DFT results

MgAl2TiO6 (space group R3), -1.2% uniaxial strain along [0001] by G0W0+BSE → E_b^exc of the direct-exciton ground state 1.289 eV, energy of the first bright exciton 5.338 eV, index of refraction at 589 nm (excitons included) 1.944
Sr2TaNbF14 (space group Pm), +1.5% biaxial strain in the (001) plane, other dimensions held by HSE06+BSE → E_b^exc of the direct-exciton ground state 3.131 eV, energy of the first bright exciton 5.493 eV, index of refraction at 589 nm (excitons included) 1.621